First-principles data

Formula  Space group  Theory  Result
rubidium difluoroiodate (RbIO2F2)  Pca21  r2SCAN  magnitude of e²qQ/h at the I site 1131 MHz; frequency of the uppermost I NQR line 304 MHz
strontium orthoborate (Sr3(BO3)2)  R-3c  r2SCAN  magnitude of e²qQ/h at the B site 2.63 MHz; frequency of the uppermost B NQR line 1.32 MHz; V_zz(O) -5.40 ×10²¹ V/m²; EFG asymmetry parameter η at the O site 0.88; magnitude of e²qQ/h at the O site 3.34 MHz; frequency of the uppermost O NQR line 0.901 MHz
BaNiAs2  Cmcm  r2SCAN  magnitude of e²qQ/h at the Ni site 6.51 MHz; frequency of the uppermost Ni NQR line 3.34 MHz
Ba2CuIrO6  I4/mmm  r2SCAN+U  magnitude of e²qQ/h at the Cu site 113 MHz; frequency of the uppermost Cu NQR line 56.3 MHz
V2MoMn3  P4/mmm  r2SCAN  magnitude of e²qQ/h at the Mo site 0.591 MHz; frequency of the uppermost Mo NQR line 0.177 MHz
Zr4PdZn  P4/mmm  r2SCAN  magnitude of e²qQ/h at the Zn site 3.59 MHz; frequency of the uppermost Zn NQR line 1.08 MHz
BiCdInBr6  P-31c  r2SCAN+rVV10  magnitude of e²qQ/h at the Br site 155 MHz; frequency of the uppermost Br NQR line 80.8 MHz
BaPdAuBi2  P21/m  r2SCAN+rVV10  magnitude of e²qQ/h at the Pd site 18.1 MHz; frequency of the uppermost Pd NQR line 5.30 MHz
CaPdSn6  Amm2  r2SCAN  magnitude of e²qQ/h at the Pd site 25.2 MHz; frequency of the uppermost Pd NQR line 6.81 MHz
BiHfTaO6  P-31c  r2SCAN  magnitude of e²qQ/h at the Hf site 790 MHz; frequency of the uppermost Hf NQR line 169 MHz; V_zz(Ta) 8.31 ×10²¹ V/m²; EFG asymmetry parameter η at the Ta site 0.00; magnitude of e²qQ/h at the Ta site 637 MHz; frequency of the uppermost Ta NQR line 136 MHz
CsNdZnTe3  Cmcm  r2SCAN+rVV10  magnitude of e²qQ/h at the Zn site 8.91 MHz; frequency of the uppermost Zn NQR line 2.57 MHz
RbLiCd3O4  Cm  r2SCAN  magnitude of e²qQ/h at the Li site 0.124 MHz; frequency of the uppermost Li NQR line 0.071 MHz
arsenopyrite-type RuAsS  -  r2SCAN  magnitude of e²qQ/h at the As site 201 MHz; frequency of the uppermost As NQR line 101 MHz; V_zz(S) -5.09 ×10²¹ V/m²; EFG asymmetry parameter η at the S site 0.39; magnitude of e²qQ/h at the S site 8.55 MHz; frequency of the uppermost S NQR line 4.38 MHz
Ta2V2AuC3  P63/mmc  r2SCAN  magnitude of e²qQ/h at the V site 1.57 MHz; frequency of the uppermost V NQR line 0.335 MHz
Pt2SbAs  P3m1  r2SCAN  magnitude of e²qQ/h at the As site 86.0 MHz; frequency of the uppermost As NQR line 43.0 MHz
La2Zn7Al  P-4m2  r2SCAN  magnitude of e²qQ/h at the Al site 6.41 MHz; frequency of the uppermost Al NQR line 1.92 MHz
Rb2KMg2F7  I4/mmm  r2SCAN  magnitude of e²qQ/h at the K site 0.039 MHz; frequency of the uppermost K NQR line 0.020 MHz; V_zz(Mg) -0.43 ×10²¹ V/m²; EFG asymmetry parameter η at the Mg site 0.00; magnitude of e²qQ/h at the Mg site 2.08 MHz; frequency of the uppermost Mg NQR line 0.625 MHz
EuGd2O4  Fd-3m  r2SCAN  magnitude of e²qQ/h at the Gd site 446 MHz; frequency of the uppermost Gd NQR line 223 MHz; V_zz(O) -0.70 ×10²¹ V/m²; EFG asymmetry parameter η at the O site 0.03; magnitude of e²qQ/h at the O site 0.436 MHz; frequency of the uppermost O NQR line 0.131 MHz
K2NaTlAs2  Ibam  r2SCAN+rVV10  magnitude of e²qQ/h at the Na site 1.32 MHz; frequency of the uppermost Na NQR line 0.688 MHz; V_zz(Tl) 5.02 ×10²¹ V/m²; EFG asymmetry parameter η at the Tl site 0.06; V_zz(As) -19.9 ×10²¹ V/m²; EFG asymmetry parameter η at the As site 0.05
Hf4SnC2Sb  P-6m2  r2SCAN  magnitude of e²qQ/h at the Sb site 209 MHz; frequency of the uppermost Sb NQR line 62.7 MHz
Ti2GaAl6  C2/m  r2SCAN  magnitude of e²qQ/h at the Ga site 40.2 MHz; frequency of the uppermost Ga NQR line 20.1 MHz
Co2TiGe  P63/mmc  r2SCAN  magnitude of e²qQ/h at the Ti site 8.28 MHz; frequency of the uppermost Ti NQR line 1.77 MHz; V_zz(Ge) 10.8 ×10²¹ V/m²; EFG asymmetry parameter η at the Ge site 0.17; magnitude of e²qQ/h at the Ge site 51.0 MHz; frequency of the uppermost Ge NQR line 8.48 MHz
BaCa2SnBr8  P2/m  r2SCAN+rVV10  magnitude of e²qQ/h at the Ca site 0.926 MHz; frequency of the uppermost Ca NQR line 0.195 MHz; V_zz(Sn) 3.07 ×10²¹ V/m²; EFG asymmetry parameter η at the Sn site 0.28
La3CuN  Pnma  r2SCAN  magnitude of e²qQ/h at the N site 0.419 MHz; frequency of the uppermost N NQR line 0.400 MHz
KVO2(SeO4)·H2O  P21/c  r2SCAN  magnitude of e²qQ/h at the V site 10.4 MHz; frequency of the uppermost V NQR line 2.05 MHz; V_zz(Se) 4.77 ×10²¹ V/m²; EFG asymmetry parameter η at the Se site 0.93
Ti3V3Ga2  R32  r2SCAN  magnitude of e²qQ/h at the V site 4.55 MHz; frequency of the uppermost V NQR line 0.962 MHz; V_zz(Ga) -0.94 ×10²¹ V/m²; EFG asymmetry parameter η at the Ga site 0.00; magnitude of e²qQ/h at the Ga site 3.89 MHz; frequency of the uppermost Ga NQR line 1.95 MHz
MgCuAl  Cmcm  r2SCAN  magnitude of e²qQ/h at the Cu site 5.47 MHz; frequency of the uppermost Cu NQR line 2.74 MHz; V_zz(Al) 3.32 ×10²¹ V/m²; EFG asymmetry parameter η at the Al site 0.24; magnitude of e²qQ/h at the Al site 11.8 MHz; frequency of the uppermost Al NQR line 3.49 MHz
RbCrP2Se7  C2  r2SCAN+rVV10  magnitude of e²qQ/h at the Cr site 2.02 MHz; frequency of the uppermost Cr NQR line 1.02 MHz; V_zz(P) 2.52 ×10²¹ V/m²; EFG asymmetry parameter η at the P site 0.21
GeO2N  P2/m  r2SCAN+rVV10  magnitude of e²qQ/h at the N site 5.62 MHz; frequency of the uppermost N NQR line 4.26 MHz
C4H12Cu2F4N2O4  C2/c  r2SCAN+rVV10  magnitude of e²qQ/h at the Cu site 106 MHz; frequency of the uppermost Cu NQR line 52.9 MHz
C18H14N2O4Zn  C2/c  r2SCAN+rVV10  magnitude of e²qQ/h at the Zn site 9.09 MHz; frequency of the uppermost Zn NQR line 2.72 MHz
Cs2MnI2Br4  I4/mmm  r2SCAN+U+rVV10  magnitude of e²qQ/h at the Mn site 28.6 MHz; frequency of the uppermost Mn NQR line 8.59 MHz; V_zz(I) 75.7 ×10²¹ V/m²; EFG asymmetry parameter η at the I site 0.00; magnitude of e²qQ/h at the I site 1260 MHz; frequency of the uppermost I NQR line 378 MHz